First-principles data

Within r2SCAN, the 119Sn nuclear gamma resonance (NGR) spectrum of ZrTiSn (I4/mmm) is found to have an isomer shift against CaSnO3 or SnO2 (Sn) of 1.67 mm/s, a quadrupole splitting (Sn) of 0.12 mm/s, a field gradient Vzz (Sn) of -1.40 ×10²¹ V/m² and a field gradient's asymmetry (Sn) of 0.00. ordered NaBeAs0.75P0.25 (Imm2) was studied in r2SCAN, where its formation energy equals -0.5 eV per atom. Within r2SCAN, ordered Ba0.5Sr0.5Ge (Pmc21) is found to have a mean interband ε2 from 800 to 2500 nm of 8.9. Cs2PuSe3 (C2/c) was studied in r2SCAN+rVV10, where its band centre from the valence band top (filled shells, Se 4p) equals -1.48 eV.